First-principles data

When Tl₃CdPu₂S₆ (space group C2/m) is calculated with r2SCAN+rVV10, the volume is 25.7 Å³ per atom.
When a neutral Fe-on-Ga antisite in FeCoNiGa (space group I-4m2) (32-atom cell, from the pure elements) is calculated with r²SCAN (remark: doubtful: it includes the strain energy of another functional's geometry), the defect formation energy is 0.81 eV.
When interstitial N in Fe2CoSn3 (space group Cmmm) is calculated with r²SCAN, the binding energy of one added N atom is -1.48 eV, the volume that one added N atom takes up is 4.2 Å³ and the change of the cell's net moment with one N atom added is -1.34 μB.
When Pt₃TeSe₅ (space group R3) is calculated with DFT-LDA (remark: doubtful: it includes the strain energy of another functional's geometry), the energy of formation is -0.40 eV per atom.